MnTi4Se8 in C2/m, #12 by PET-OMat-S (machine-learned potential) → unit cell volume 550.6 Å³, number of atoms in the cell 26
ZnAuAgMgSr in C2, #5 by PBEsol → unit cell volume (10 atoms) 219.7 Å³, volume per atom 21.97 Å³
wurtzite AlP by PBEsol → unit cell volume 81.88 Å³, number of atoms in the cell 4
GeSSe in Pmm2, #25 by LDA (remark: doubtful: it relaxed to a cell whose proportions differ from the given one's by over 8%) → unit cell volume 67.33 Å³, number of formula units Z 1
Mn2BiTlCl8 in P-1, #2 by r²SCAN+U+rVV10 → unit cell volume (12 atoms) 331.8 Å³
CrSiF6·4H2O in P21/c, #14 by r²SCAN+U+rVV10 → unit cell volume (Z = 2) 353.2 Å³
TaCoRh in C2/m by optB86b-vdW → unit cell volume (12 atoms) 165.8 Å³
ZnRh2Ge in Fm-3m, #225 by PBEsol → unit cell volume (16 atoms) 213.2 Å³
Ni23Ge6Se4 in Cm, #8 by r²SCAN+rVV10 → unit cell volume (66 atoms) 810.5 Å³
CaO in Cmcm, #63 by OFR2 → unit cell volume (Z = 8) 235.4 Å³
K5RbCl6 in C2/m, #12 by PBE+D3(BJ) → unit cell volume 758.1 Å³, number of atoms in the cell 24
Zn2CdMgTe4 in Cm, #8 by SevenNet-0 (machine-learned potential) → unit cell volume 517.9 Å³, number of atoms in the cell 16